With r2SCAN with independent particles and HSE06's gap, where absorption reaches 1 per μm, we obtain for CaLa2Te4 (I-42d) (gap: HSE06, wavelength: 589, thickness: 500) an optical absorption edge taken at α = 1 μm⁻¹ of 2.08 eV.